Within PET-MAD, by classical dynamics at 300 K, tetragonal Th₁₁Os₁₄Ta₄B₂O₂₀ in P4/mmm (temperature: 1200) is found to have a linear expansion coefficient α at 300 K from uMLIP molecular dynamics of 9.0 ppm/°C.